Calculated properties

Within r²SCAN, Nb2Ni (I4/mcm) is found to have a heat of formation of -0.17 eV/atom.
Ba3PbHf2O9 (P-3c1) (no spin) was studied in r2SCANh, where its theoretical E_g equals 4.45 eV.
Co2KO4 (P2_1/m) (double counting: following, kelvin: 600) was studied in PBEsol+DMFT at 600 K, paramagnetic (remark: probably too wide), where its paramagnetic DMFT band gap equals 0.4 eV.
Within GGA-PBE, a 2D sheet of S2Se2SnV (remark: doubtful) is found to have a highest spin moment of any atom of 0.877 μ_B.
HfVSb (I4/mmm) was studied in r²SCAN, where its theoretical density equals 10.13 g/cm^3, its formation energy with respect to competing phases equals 24 meV atom⁻¹, its cohesive energy E_c equals 4.94 eV/atom and its DOS at the Fermi level equals 0.47 per eV per atom.
Within SevenNet-0 (machine-learned potential), HfZrTaN3 (P3m1) is found to have a V/N of 11.6 Å^3/atom.
Within PBEsol+DMFT at 600 K, paramagnetic, CaFe3Mn4O12 (Im-3) (double counting: following, kelvin: 600) is found to have a paramagnetic DMFT band gap of 0.0 eV and a maximum persistent local moment μ_loc (one Cartesian component, paramagnetic DMFT) of 4.7 μ_B.
Within r2SCAN+U, Co3K5O8 (P1) is found to have a theoretical E_g of 1.55 eV.